Simulation summary

## orthorhombic HfMoB2 in Amm2
PBEsol+DMFT results
γel: 1.300 mJ/(mol K²)